Computed values

With r2SCAN, we obtain for orthorhombic Mg-Pd-Cu-Ga compound Mg₂PdCuGa₄ in Amm2 an Im ε_inter at ħω = 3 eV of 18 and an Im ε_inter at ħω = 5 eV of 4.9. With r2SCAN, we obtain for trigonal SrPt₂CuSi₂ (strontium platinum copper silicide) in P3̄m1 a Cu NQCC (absolute value) of 11.3 MHz, a frequency of the uppermost Cu NQR line of 5.67 MHz, an EFG Vzz (Si) of 2.93 ×10²¹ V/m² and a Si quadrupolar asymmetry parameter ηQ of 0.00. With PBEsol, we obtain for the (100) facet of tetragonal EuNiGe₃ (europium nickel germanide) in I4mm (8.6 Å film) an E_surf of 0.98 J m⁻². Calculations on orthorhombic Mn₂₃B₂C₄ in Imm2 with r2SCAN yield a magnetization M of 0.02 μB/atom. With r2SCAN, we obtain for LaCo2Al9 in P6/mmm (remark: metallic, and in good metals electrons carry most of the heat) a bulk/shear modulus ratio of 1.68, a vl of 6.66 km s⁻¹, a transverse speed of sound of 3.84 km s⁻¹, an average sound velocity of 4.26 km s⁻¹, a θ_Debye of 493 K and a minimum lattice thermal conductivity of 1.2 W/m·K. With r2SCAN, we obtain for orthorhombic YP₅O₁₄ in Pnma a magnetization M of 0.00 μB/atom. With r2SCAN+rVV10, we obtain for monoclinic C₃H₁₆N₆O₂S₃ in C2/c an elastic tensor component C46 of -0.3 GPa. With r2SCAN, we obtain for Co2IrSb6 in P-31m an average QTAIM charge of Co of -0.34 e, an average QTAIM charge of Ir of -0.90 e and an average QTAIM charge of Sb of 0.26 e. Calculations on orthorhombic MnCs₂SiSe₄ in Fddd with r2SCAN+rVV10 yield an electron density-of-states effective mass of 1.4 mₑ, an effective density of states in the conduction band at 300 K of 4.3e+19 cm^-3, an energy separation to the next conduction band of the same spin of 0.00 eV, an effective hole mass of 9.6 mₑ, a density-of-states mass md* for holes of 7.1 mₑ and a Nv at 300 K of 4.7e+20 cm^-3. Calculations on triclinic Li₂FeInP₄O₁₄ in P1 with r2SCAN+U yield an iron 3d occupation number per atom of 5.6, an occupied Fe 3d band centre relative to the VBM of -5.59 eV, an indium 5s occupation number per atom of 0.5, an occupied In 5s band centre relative to the VBM of -6.24 eV, an indium 5p occupation number per atom of 0.7 and an occupied In 5p band centre relative to the VBM of -4.66 eV. With PET-OMat-S (machine-learned potential), we obtain for trigonal Fe-Sn compound Fe₅Sn in P3̄m1 (remark: without LO-TO splitting) an ω_max(Γ) of 283 cm^-1. With G₀W₀@r2SCAN, we obtain for tetragonal Cu₃SeS₂ in I4̄m2 an electron IMFP at 5 eV (G0W0) of 4.2 nm, a G0W0 quasiparticle lifetime of holes 2 eV below the Fermi level of 2.2 fs and a G0W0 hole inelastic mean free path at 2 eV of 0.5 nm.